r2SCAN+U run on Fe2F5·2H2O in C2/c finished: hole mass (at 22° from the normal to the ab plane) = 18 m_e
DFT-r2SCAN run on thallium thorium fluoride Tl2ThF6 in P-62m finished: hole mass (in the ab plane) = 3.5 m_e, hole mass (along c) = 1.7 m_e
r2SCAN+rVV10 run on sodium cerium silver selenide NaCeAgSe3 in P21/m finished: hole mass (along b) = 0.39 m_e, hole mass (along a) = 2.0 m_e
r2SCAN+rVV10 run on ClFr3H2 in P-3m1 finished: hole mass (in the ab plane) = 1.3 m_e, hole mass (along c) = 4.7 m_e
r2SCAN+rVV10 run on tin sulfide SnS2 in I-42d finished: hole mass (in the ab plane) = 1.4 m_e, hole mass (along c) = 1.1 m_e
r2SCAN+U+rVV10 run on manganese iron iodide Mn2FeI6 in C2/m finished: hole mass (along b) = 0.98 m_e, hole mass (at 7° from [10−1]) = 2.4 m_e, hole mass (at 9° from [101]) = 5.6 m_e
r2SCAN+U run on thallium cerium indium iodide TlCeIn2I6 in R3 finished: hole mass (in the ab plane) = 0.96 m_e, hole mass (along c) = 2.4 m_e
r2SCAN+rVV10 run on CsHgAuSe2 in Cmme finished: hole mass (along b) = 0.43 m_e, hole mass (along c) = 0.86 m_e, hole mass (along a) = 0.94 m_e
r2SCAN+rVV10 run on Cs2RhVS4 in Fddd finished: hole mass (along a) = 0.74 m_e, hole mass (along c) = 6.7 m_e, hole mass (along b) = 39 m_e
r2SCAN+rVV10 run on aluminum chromium selenide AlCrSe3 in P21/m finished: hole mass (along b) = 0.61 m_e, hole mass (at 3° from a) = 4.4 m_e, hole mass (at 3° from the normal to the ab plane) = 24 m_e
r2SCAN+rVV10 run on barium tin chloride Ba3SnCl8 in I4/mmm finished: hole mass (in the ab plane) = 1.3 m_e, hole mass (along c) = 24 m_e
r2SCAN+rVV10 run on cesium lithium plutonium sulfide CsLiPuS3 in P21/m finished: hole mass (along b) = 0.44 m_e, hole mass (at 2° from [101]) = 6.6 m_e
r2SCAN+rVV10 run on cesium palladium oxide Cs3PdO2 in Pnnm finished: hole mass (along a) = 4.7 m_e, hole mass (along c) = 5.5 m_e, hole mass (along b) = 16 m_e
DFT-r2SCAN run on BO7PZn3 in P-6 finished: hole mass (in the ab plane) = 22 m_e, hole mass (along c) = 5.6 m_e
r2SCAN+rVV10 run on thallium niobium sulfide Tl4Nb2S11 in P-1 finished: hole mass (at 8° from [11−1]) = 0.87 m_e, hole mass (at 14° from [111]) = 2.0 m_e, hole mass (at 5° from [1−10]) = 6.8 m_e
r2SCAN+rVV10 run on C10H10Cl2N2Si in P-1 finished: hole mass (at 14° from [111]) = 8.4 m_e, hole mass (at 27° from [11−1]) = 14 m_e, hole mass (at 15° from the normal to the ac plane) = 32 m_e
r2SCAN+rVV10 run on cesium neodymium bismuth telluride Cs3NdBi2Te6 in C2/m finished: hole mass (along b) = 0.87 m_e, hole mass (at 2° from a) = 0.92 m_e, hole mass (at 2° from the normal to the ab plane) = 4.7 m_e
r2SCAN+rVV10 run on C2H4N4 in Cc finished: hole mass (at 7° from [101]) = 7.4 m_e, hole mass (along b) = 22 m_e, hole mass (at 19° from [10−1]) = 39 m_e
r2SCAN+U+rVV10 run on potassium cadmium chromium chloride KCdCrCl6 in P-31c finished: hole mass (in the ab plane) = 9.6 m_e, hole mass (along c) = 14 m_e
r2SCAN+U run on lanthanum molybdenum fluoride LaMoF6 in C2/m finished: hole mass (at 5° from [101]) = 3.5 m_e, hole mass (along b) = 8.6 m_e, hole mass (at 15° from [10−1]) = 12 m_e
DFT-r2SCAN run on CClNaO2 in C2/m finished: hole mass (along b) = 1.6 m_e, hole mass (along a) = 1.6 m_e
r2SCAN+rVV10 run on In2Te2S in C2/m finished: hole mass (along b) = 0.31 m_e, hole mass (at 7° from a) = 1.9 m_e, hole mass (at 7° from the normal to the ab plane) = 9.2 m_e
DFT-r2SCAN run on strontium nickel phosphide SrNi4P6 in C2/c finished: hole mass (along b) = 0.48 m_e, hole mass (at 24° from a) = 0.63 m_e, hole mass (at 12° from [101]) = 0.89 m_e
r2SCAN+rVV10 run on PbS in P63/m finished: hole mass (in the ab plane) = 1.1 m_e, hole mass (along c) = 0.45 m_e [observed: PbS (Fm-3m): hole mass = 0.1 m_e (approximate); PbS (halite, Fm-3m): hole mass = 0.1 m_e (density-of-states)]